First-principles data

r2SCAN with HSE06 band edges run on T2-MgAl₂C₂ (P3̄m1), vacancy on the C sublattice (V_C) finished: double donor level (2+/1+) above E_v = 1.70 eV, double donor level (2+/1+) below E_c = 0.80 eV, donor level (1+/0) above E_v = 1.88 eV, donor level (1+/0) below E_c = 0.62 eV, acceptor level (0/1-) above E_v = 2.23 eV, acceptor level (0/1-) below E_c = 0.27 eV
r2SCAN with HSE06 band edges run on Y₄Si₂O₇S₃ (I4₁/amd), S on the Si site (S_Si) (remark: further charges may be stable) finished: transition level (2+/0) above E_v = 1.04 eV, transition level (2+/0) below E_c = 2.49 eV
DD-RSH-CAM run on Ca₂P₂S₆ (P2₁/c), Br-for-S substitution (Br_S), at (0.38, 0.01, 0.76) on a 4e lattice site (remark: further charges may be stable) finished: transition level (1+/1-) above E_v = 2.63 eV, transition level (1+/1-) below E_c = 2.30 eV
r2SCAN with HSE06 band edges run on In2MoO6 (P42/mnm), Sn on In's site (remark: further charges may be stable; Its formation energy is below zero at every Fermi level, so either the crystal takes up this defect in bulk, or a competing phase that would limit it isn't listed) finished: donor level (1+/0) above E_v = 1.98 eV, donor level (1+/0) below E_c = 0.33 eV
r2SCAN+rVV10 with HSE06 band edges run on MgPSeS₂ (C2/m), H interstitial defect (Hᵢ) finished: transition level (1+/1-) above E_v = 1.83 eV, transition level (1+/1-) below E_c = 1.62 eV
r2SCAN+rVV10 with HSE06 band edges run on Au(SeO₃)Cl (P1̄), Co-for-Au substitution (Co_Au), atomic position 2i: 0.0, 0.58, 0.19 finished: donor level (1+/0) above E_v = 0.56 eV, donor level (1+/0) below E_c = 2.19 eV, acceptor level (0/1-) above E_v = 2.33 eV, acceptor level (0/1-) below E_c = 0.43 eV
r2SCAN+rVV10 with HSE06 band edges run on CuMgInTe₃ (Cm), H interstitial defect (Hᵢ) finished: transition level (1+/1-) above E_v = 0.64 eV, transition level (1+/1-) below E_c = 0.78 eV
r2SCAN run on diamond cubic Si (Fd-3m), S on Si's site next to a vacancy of Si finished: donor level (1+/0) above E_v = 0.34 eV, acceptor level (0/1-) above E_v = 0.82 eV
PBE0 run on o-hafnia (Pca2₁), Al–Si defect pair (Al_Hf–Si_Hf) (remark: the host may rearrange around Al_Hf–Si_Hf(+1)) finished: donor level (1+/0) above E_v = 1.24 eV
DD-RSH-CAM run on zincblende indium arsenide (F4̄3m), Cl-for-As substitution (Cl_As) finished: double donor level (2+/1+) above E_v = 0.46 eV, double donor level (2+/1+) below E_c = 0.01 eV, donor level (1+/0) above E_v = 0.47 eV, donor level (1+/0) below E_c = 0.00 eV
DD-RSH-CAM run on half-Heusler LiAlGe, Li on the Al site (Li_Al) finished: acceptor level (0/1-) above E_v = 0.02 eV, acceptor level (0/1-) below E_c = 0.34 eV, double acceptor level (1-/2-) above E_v = 0.08 eV, double acceptor level (1-/2-) below E_c = 0.28 eV
HSE06 run on zinc-blende GaP (F-43m), Mg on Ga's site next to a vacancy of Ga (remark: Mg_Ga–v_Ga(0) can rearrange into a lower defect; Mg_Ga–v_Ga(-1) can rearrange into a lower defect; Mg_Ga–v_Ga can rearrange into a lower defect) finished: acceptor level (0/1-) above E_v = 0.43 eV, acceptor level (0/1-) below E_c = 1.80 eV